Computed values

| compound | symmetry | method | density of electronic states at ε_F [per eV per atom] |
|---|---|---|---|
| YRh2Al9 | I41/amd | r2SCAN | 0.33 |
| Rh4La2Sb3Te | P-4m2, no. 115 | r2SCAN | 0.66 |